Computed values

1. K5Li2PrF10 (Pnma, No. 62): r2SCAN mh* along a 6.3 mₑ, b-axis hole effective mass 44 mₑ
2. ZnC4N2H4I2 (P21/m, No. 11): r2SCAN+rVV10 hole effective mass at 19° from the c* axis 1.0 mₑ, hole effective mass mh* at 19° from [100] 4.0 mₑ
3. NaClF2 (P63/mmc): r2SCAN in-plane (ab) hole effective mass 3.2 mₑ, effective hole mass along the crystallographic c axis 8.0 mₑ
4. ZnSb2O6 (P42/mnm, No. 136): r2SCAN in-plane (ab) hole effective mass 1.1 mₑ, effective hole mass along the crystallographic c axis 11 mₑ
5. Na3Sc3SnO8 (R-3m, No. 166): r2SCAN in-plane (ab) hole effective mass 3.1 mₑ, effective hole mass along the crystallographic c axis 7.0 mₑ
6. C28H36S2 (P-1, No. 2): r2SCAN+rVV10 mh* along a 1.5 mₑ, effective hole mass along a direction 8 degrees from the crystallographic b axis 38 mₑ
7. Cs2PdPt3O6 (R-3m, No. 166): r2SCAN in-plane (ab) hole effective mass 1.4 mₑ, effective hole mass along the crystallographic c axis 30 mₑ
8. YCuW2O8 (P-1, No. 2): r2SCAN effective hole mass along a direction 14 degrees from the crystallographic b axis 2.4 mₑ, m* of holes at 6° from the normal to (100) 3.8 mₑ, hole effective mass at 7° from the c axis 9.5 mₑ